Computed values

r2SCAN gives the (02-21) surface of Lu3Fe7Co2 (R-3m) a specific surface energy of 1.93 J/m².

BLYP gives the (110) orthorhombic SrY3In2 surface (Pmc21, #26) (14.0 Å film) (remark: doubtful: it includes the strain energy of another functional's geometry) a specific surface energy of 0.75 J/m².

r2SCAN+rVV10 predicts that the (110) facet of tetragonal TeO2 (tellurium dioxide) (I-42d, #122) (remark: perhaps lowered by a distortion) has a specific surface energy of 0.52 J/m².

r2SCAN gives the (110) cubic TaRuRhZn surface (F-43m, #216) (outermost layer TaRuRhZn, subsurface TaRuRhZn) a specific surface energy of 2.60 J/m².

r2SCAN+SOC predicts that the (010) orthorhombic Mg5Rh6Bi surface (Cmmm, #65) (19.8 Å film) (remark: doubtful: it includes the strain energy of another functional's geometry) has a specific surface energy of 1.79 J/m².

r2SCAN predicts that the (010) wurtz-kesterite Li2ZnSnSe4 surface (outermost layer LiZnSe2, subsurface LiSnSe2) has a specific surface energy of 0.29 J/m².

r2SCAN predicts that the (20-23) surface of Hf2BeAs2 (P63/mmc) (remark: perhaps lowered by a distortion) has a specific surface energy of 0.78 J/m².

r2SCAN gives the (11-20) rhombohedral ordered BeTe0.5Se0.5 surface (R3m, #160) a specific surface energy of 0.40 J/m².